With r²SCAN, we obtain for Sn2Au2Ba3 [#12] a shear modulus of 15.1 GPa, a Young's modulus of 39.6 GPa, a Poisson ratio of 0.31, a density of 7.08 g/cm³, a hydrostatic bulk modulus of 34.7 GPa and a universal anisotropy index of 0.82.
Calculations on Dy4O5S [#164] with r²SCAN (remark: 4f levels left out) yield a calculated band gap of 3.53 eV.
With r²SCAN, we obtain for Hf4O4TeS3 [I4mm] (remark: doubtful: it includes the strain energy of another functional's geometry) an energy of formation of -2.68 eV/atom.
With r2SCAN + spin-orbit coupling, we obtain for holes in Nd(OH)2Cl [P21/m] a Seebeck coefficient at 600 K (doping 1e+18 per cm³) of 716 μV/K, a Seebeck coefficient at 600 K (doping 1e+19 per cm³) of 518 μV/K, a Seebeck coefficient at 600 K (doping 1e+20 per cm³) of 327 μV/K and a Seebeck coefficient at 600 K (doping 1e+21 per cm³) of 167 μV/K.
Calculations on ordered Cs0.5Rb0.5YSe2 [#187] with r2SCAN+rVV10 shifted to the HSE06 gap yield a refractive index at 589 nm (across c) of 2.42 and a refractive index at 589 nm (along c) of 2.32.
Calculations on Cu3Si [I4/mmm] with r²SCAN yield a states at the Fermi level of 0.29 per eV per atom.
Calculations on Ir2Rh6Cr [#12] with r²SCAN yield a sizes of spin moments (with spin-orbit coupling, Cr) of 2.45 μB, a sizes of spin moments (with spin-orbit coupling, Rh) of 0.08 μB and a sizes of spin moments (with spin-orbit coupling, Ir) of 0.16 μB.
With r²SCAN, we obtain for Hf8C4N [R-3m] a resistivity times mean free path along worst axis of 48.5 ×10⁻¹⁶ Ω m².
With r²SCAN, we obtain for Sn7Pd12Y2 [#147] a volume of 19.1 Å³/atom.
Calculations on MoTe2(001) (P21/m) on Na2HgO2(001) (I4/mmm) with r2SCAN+rVV10 with HSE06 band edges (remark: this method failed a lab check: a barrier's change between two metals on one substrate) yield an electron barrier of 1.99 eV and a hole barrier of 0.80 eV.
Calculations on NbPS [Immm] with r²SCAN yield a mean interband ε2 from 800 to 2500 nm of 13.
With AMSET without the carriers' screening of phonons (r2SCAN's bands fitted to HSE06's, with spin-orbit coupling), we obtain for ZnInPSe [R3m] a mobility of holes at 600 K by AMSET of 27 cm²/(V s), a peak power factor with holes at 600 K by AMSET of 18.0 μW/(cm K²), a Seebeck coefficient with 10¹⁹ holes per cm³ at 600 K by AMSET of 383 μV/K, a peak figure of merit with holes at 600 K for an assumed lattice of 0.54, a mobility of holes at 600 K by AMSET along the second-best axis of 35 cm²/(V s) and a rate at which polar phonons scatter holes in the pure crystal at 600 K of 102.3 per ps.
With RPA@r2SCAN, we obtain for InZnTiHf [#99] an energy of formation of -0.16 eV/atom.
With r2SCAN with HSE06 band edges, we obtain for a Sr_Ag center in Cu2AgPS4 [#31] (at the chemical potential limit most favorable to the defect) a formation energy with Fermi level at valence band top (charge +1) of 0.73 eV and a formation energy with Fermi level at valence band top (charge -1) of 4.84 eV.
Calculations on GaAlO3 [R3c] with r²SCAN yield a lowest optical phonon at the zone centre (negative if imaginary) of 196.0 cm⁻¹, a mean lattice thermal conductivity at 300 K of 17.27 W/(m K), a lattice thermal conductivity across the c axis at 300 K of 16.23 W/(m K), a lattice thermal conductivity along the c axis at 300 K of 19.34 W/(m K) and a mean lattice thermal conductivity at 300 K with a single isotope of each element of 17.40 W/(m K).
With r2SCAN + spin-orbit coupling, we obtain for electrons in dibarium silicide [#62] (remark: The undoped crystal's own electrons and holes change the coefficient by 10 μV/K or more up to 10¹⁸ per cm³ at 300 K, up to 10¹⁹ at 600 K and up to 10²⁰ at 900 K, and the second set's often at heavier doping and lower temperature too. Those values hang on the gap, and on giving electrons and holes the same relaxation time. r2SCAN usually makes a gap too narrow. HSE06 gives these bands a gap of 0.32 eV) a highest power factor over relaxation time (with a coefficient of at least 100 microvolt per K, 600 K) of 6.6 ×10¹⁰ W/(m K² s).